compound & symmetry & case & functional & result \\
\hline
CuNbO3 & P21/c & - & r²SCAN & mean Bader charge (Cu) 0.84 e; mean Bader charge (Nb) 2.80 e; mean Bader charge (O) -1.21 e \\
HfZrAgAu & P4mm & - & r²SCAN & states at Fermi level with spin-orbit coupling 0.52 per eV per atom \\
wurtzite BeO & P6$_3$mc & +3.6% strain along [1-100], no Poisson relaxation & r²SCAN & mean distance to the nearest neighbour 1.659 Å; shortest distance from O to its first shell of neighbours 1.659 Å; longest distance from O to its first shell of neighbours 1.687 Å \\
EuCu$_2$ & Imma & - & r²SCAN & nearest neighbours (Cu–Cu) 2.53 Å; nearest neighbours (Eu–Cu) 3.00 Å \\
TiV$_3$Rh$_2$Pt$_2$ & Fmmm & - & HSE & volume 14 Å³ per atom \\
CuBSeS & I2$_1$2$_1$2$_1$ & (011) surface plane, Cu-terminated, with Se beneath, from the bulk band edges & r²SCAN & surface electron affinity 3.0 eV \\
SrAu$_2$Ga$_2$ & P4/nmm & 4 GPa & HSEsol+SOC & calculated band gap 0.0 eV \\
W$_2$MnB$_2$ & P4/mbm & - & r²SCAN & electrons per atom (filled shells, W 5d) 5.0; band centre from the Fermi level (filled shells, W 5d) -3.96 eV; electrons per atom (filled shells, Mn 3d) 5.7; band centre from the Fermi level (filled shells, Mn 3d) -2.68 eV; electrons per atom (filled shells, B 2p) 2.6; band centre from the Fermi level (filled shells, B 2p) -5.23 eV \\
La$_6$MoO$_{12}$ & R-3 & (0001) surface plane, terminated by 3 O, with 3 O and 3 La beneath & r²SCAN & filled surface states above valence top 0.22 eV; tensile surface stress averaged over directions 1.1 N/m \\
TiTcIrSn & F-43m & - & r2SCAN+SOC & valence split off energy 0.009 eV; valence spin splitting 15 meV; conduction spin splitting 0.00 meV \\
willemite-type Zn$_2$GeO$_4$ & - & temp. 600 K & r²SCAN & frequency below which heat is carried in 100 nm grains (50%) 53 cm-1; frequency below which heat is carried in 100 nm grains (90%) 132 cm-1 \\
NiAgSn6 & R-3 & - & r²SCAN & reflectance (450 nm) 77 %; reflectance (550 nm) 78 %; reflectance (633 nm) 79 %; reflectance (650 nm) 79 % \\
Sr$_6$Nb$_2$O$_{11}$ & P1 & - & r²SCAN & shear modulus 49.2 GPa; Young's modulus 127 GPa; Poisson ratio 0.29; density 5.03 g/cm³; hydrostatic bulk modulus 98.3 GPa; universal anisotropy index 0.15 \\
Ba$_3$Y$_3$ScSe$_8$ & R-3m & - & r2SCAN+rVV10 & colour CIELAB (L*) 43; colour CIELAB (a*) 1; colour CIELAB (b*) -12; colour CIELAB (C*) 12 \\
PtAg$_2$ & P-3m1 & - & r²SCAN & interband ε2 (3 eV) 7.8; interband ε2 (5 eV) 4.9 \\
MgZrO$_3$ & P4mm & - & GGA-PBEsol & mean electron effective mass 0.43 electron masses \\
ScMg2Ni & Cmcm & - & r²SCAN & unscreened plasma energy of free electrons 4.31 eV; least unscreened plasma energy over polarisations 4.01 eV; lowest plasmon 12.15 eV; plasmonic quality −ε1/ε2 at 633 nm 0.28; sunlight absorbed by an opaque piece 35 %; daylight through a 10 nm film 24 % \\
Li$_3$NpS$_3$ & R-3 & - & r²SCAN & volume 20 Å³ per atom \\
AgSe$_2$ & Pa-3 & - & r²SCAN & permittivity at 633 nm (ε1) 3.1; permittivity at 633 nm (ε2) 2.2 \\
FeV2(PO4)3 & P-1 & - & HSE & calculated least direct gap 1.43 eV \\
Y2ScZn2 & P4/mbm & - & r²SCAN & field gradient Vzz (Y) 3.04 ×10²¹ V/m²; field gradient's asymmetry (Y) 0.37; field gradient Vzz (Sc) 2.76 ×10²¹ V/m²; field gradient's asymmetry (Sc) 0.03; quadrupole coupling size (Sc) 14.7 MHz; highest NQR line (Sc) 3.14 MHz \\
Na$_5$Pd$_2$Tl$_5$ & R-3m & - & r2SCAN, with independent particles & film's extinction coefficient k at 365 nm 2.27; film's refractive index n at 365 nm 1.38 \\
Y$_2$FeSi$_2$ & C2/m & - & r²SCAN & shear modulus 67.5 GPa; Young's modulus 163 GPa; Poisson ratio 0.21; density 4.95 g/cm³; hydrostatic bulk modulus 92.2 GPa; universal anisotropy index 0.16 \\
CaMn$_3$Ge$_2$ & P6$_3$/mmc & - & r²SCAN & plasma frequency 3.31 eV; rms Fermi velocity 3.95 ×10⁵ m/s; resistivity times mean free path 21.2 ×10⁻¹⁶ Ω m²; lowest plasma frequency 3.24 eV; highest plasma frequency 3.46 eV; resistivity times mean free path along best axis 19.5 ×10⁻¹⁶ Ω m² \\